Simulation summary

r²SCAN+rVV10 predicts that chalcopyrite GaInSb2 (001) (terminated by half a layer of Sb, with InGa beneath) has a tensile surface stress averaged over directions of 0.7 N/m. r²SCAN gives Hg2Rb (011) [Imma, No. 74] (Rb-terminated, with Hg beneath) a tensile surface stress averaged over directions of 0.2 N/m.